bcc Ta by DFT (r2SCAN) -> unit cell volume (2 atoms) 36.20 Å³
MnPtO3 [No. 44] by DFT (r2SCAN) -> unit cell volume (40 atoms) 436.8 Å³
Cs2CoTe3O12 [No. 166] by r²SCAN+U -> unit cell volume (hexagonal axes, 54 atoms) 761.9 Å³, volume per atom 14.11 Å³
CsRbCa2AsSb [No. 99] by vdW-DF2 -> unit cell volume 248.2 Å³, number of formula units Z 1
HfPbSi4N8 [R3m] by PET-MAD-S 1.6 (machine-learned potential) -> unit cell volume (hexagonal axes) 441.7 Å³, number of atoms in the cell 42
LiPd2B [No. 38] by DFT (r2SCAN) -> unit cell volume 96.00 Å³, number of atoms in the cell 8
NbFeCo4 [No. 216] by DFT (PBEsol) -> unit cell volume 278.8 Å³, number of atoms in the cell 24
NaAgIn2S2Te2 [No. 5] by MACE-MPA-0+D3(BJ) (machine-learned potential) -> unit cell volume 460.6 Å³, number of formula units Z 2
BaCdAgGe2 [No. 119] by DFT (PBEsol) -> unit cell volume (10 atoms) 230.4 Å³, volume per atom 23.04 Å³
InZr4N5 [No. 166] by DFT (r2SCAN) -> unit cell volume (hexagonal axes, Z = 3) 409.2 Å³
Hf4Co2In3Ga2 [No. 10] by DFT (r2SCAN) -> unit cell volume 205.0 Å³, number of atoms in the cell 11
HfWO5 [No. 38] by SevenNet-0 (machine-learned potential) -> unit cell volume 204.3 Å³, number of atoms in the cell 14, volume per atom 14.60 Å³